Computed values

- MnRhGeO6 (space group P4_2nm, no. 102): r²SCAN+U 3d-projected electron count per Mn site in the occupied bands 4.8, VBM-referenced center of mass of the occupied Mn 3d partial DOS -5.00 eV, 4d-projected electron count per Rh site in the occupied bands 6.9, VBM-referenced center of mass of the occupied Rh 4d partial DOS -3.61 eV, 4s-projected electron count per Ge site in the occupied bands 0.6, VBM-referenced center of mass of the occupied Ge 4s partial DOS -8.87 eV
- LaAu8Zn4 (space group I4/mmm, no. 139): DFT (r2SCAN) 5d-projected electron count per La site in the occupied bands 2.4, normalized first moment of the occupied La 5d projected density of states about EF -3.41 eV, 4f-projected electron count per La site in the occupied bands 0.2, normalized first moment of the occupied La 4f projected density of states about EF -2.70 eV, 5d-projected electron count per Au site in the occupied bands 9.7, normalized first moment of the occupied Au 5d projected density of states about EF -4.81 eV